First-principles data

DFT (r2SCAN) run on SmCo2P2 (I4/mmm) finished: largest spin moment within a sphere without 4f moments = 0.90 μB